Computed values

| crystal | symmetry | functional | remark | result |
|---|---|---|---|---|
| Ca$_5$Ge$_6$Pd$_6$ | Im-3m | DFT (r2SCAN) | - | cell volume V (34 atoms) 675.6 Å³ |
| S$_2$Sc$_3$Se | Immm | DFT (r2SCAN) | - | volume of the unit cell (12 atoms) 222.8 Å³ |
| Ge$_2$KPt$_5$ | I4/mcm | DFT (r2SCAN) | - | unit cell volume (32 atoms) 693.8 Å³; volume per atom 21.68 Å³ |
| KP$_2$S$_6$Sb | P2$_1$ | DFT (r2SCAN) | - | unit cell volume (20 atoms) 513.8 Å³ |
| TiPt | Cmcm | DFT (r2SCAN) | - | cell volume 128.6 Å³; number of formula units Z 4 |
| AlNiRu$_2$SiTi | I4mm | PET-OMat-S (machine-learned potential) | - | volume of the unit cell (Z = 4) 315.8 Å³ |
| CsS$_2$Sc | P6$_3$/mmc | rVV10 | - | unit cell volume (Z = 2) 207.8 Å³ |
| Ca$_4$Si$_7$Zn | P3m1 | DFT (r2SCAN) | - | cell volume 254.0 Å³; number of formula units Z 1 |
| andalusite-type Al$_2$GeO$_5$ | - | r²SCAN+rVV10 | - | cell volume V (32 atoms) 359.4 Å³ |
| AuO$_2$Sc | P6$_3$/mmc | DFT (r2SCAN) | - | unit cell volume (Z = 2) 110.4 Å³ |
| IrPtCuGa | F-43m | optB88-vdW | - | unit-cell volume 226.4 Å³; number of formula units Z 4 |
| HfO$_5$W | Pm | DFT-LDA | - | volume of the conventional unit cell (14 atoms) 174.1 Å³; volume per atom 12.43 Å³ |
| BiNaO$_4$Ti | P2$_1$/c | r²SCANh | - | unit-cell volume (Z = 4) 371.0 Å³; volume per atom 13.25 Å³ |
| Ba4Sc4As3P | I4mm | DFT (r2SCAN) | - | cell volume V 804.2 Å³; number of atoms in the cell 24 |
| GeO$_8$SiSn$_2$ | Cmm2 | DFT (PBEsol) | - | cell volume 248.1 Å³; number of formula units Z 2 |
| Tl2TeCl4Br2 | I4/mmm | OFR2 | - | unit cell volume 523.0 Å³; number of formula units Z 2 |
| Ba2In7Sn | P-4m2 | DFT (r2SCAN) | - | cell volume (10 atoms) 306.5 Å³ |
| Mg$_2$O$_4$Si | Fd-3m | PET-OMat-S (machine-learned potential) | - | conventional cell volume (56 atoms) 541.7 Å³ |
| AuRhScSn | I-4m2 | DFT (r2SCAN) | - | unit cell volume (8 atoms) 143.4 Å³ |
| CuGeSr | P6$_3$/mmc | MS0 | - | volume of the conventional unit cell (Z = 2) 139.9 Å³ |
| InAl4P5 | R3m | PBEsol+D3 | - | unit cell volume (hexagonal axes) 640.7 Å³; number of formula units Z 3 |
| Lu$_2$SeSi | P4/mmm | DFT (r2SCAN) | - | unit cell volume 90.34 Å³; number of formula units Z 1; volume per atom 22.58 Å³ |
| Ag$_2$GeS$_2$Te | Imm2 | PET-OMat-S (machine-learned potential) | - | unit-cell volume (Z = 2) 310.9 Å³ |
| NW | Pm-3m | OFR2 | - | unit cell volume 69.05 Å³; number of formula units Z 3 |
| LiO$_6$PS | P1 | DFT (r2SCAN) | - | cell volume V 114.8 Å³; number of atoms in the cell 9 |
| NaBa2TaO5 | Immm | DFT (PBEsol) | - | volume of the conventional unit cell 304.5 Å³; number of formula units Z 2 |
| Ga$_2$LaPd$_4$Y$_2$ | C2/m | DFT (r2SCAN) | - | unit cell volume 375.1 Å³; number of atoms in the cell 18 |
| tetragonal FeTe | P4/nmm | r²SCAN+D3 | D3 may have made this false | unit cell volume 100.8 Å³; number of atoms in the cell 4 |
| CSi$_3$ | R3m | DFT (PBE) | - | volume of the conventional unit cell (hexagonal axes, 12 atoms) 178.7 Å³; volume per atom 14.89 Å³ |
| Au$_4$Cd$_3$Ti$_2$ | P-3m1 | PET-MAD-S 1.6 (machine-learned potential) | - | unit cell volume 163.5 Å³; number of atoms in the cell 9 |
| Zr4GaSi | I422 | DFT (r2SCAN) | - | unit cell volume (Z = 2) 238.5 Å³ |
| Cu$_4$S$_6$SiSn | Cm | DFT (r2SCAN) | - | unit cell volume 448.9 Å³; number of formula units Z 2; volume per atom 18.71 Å³ |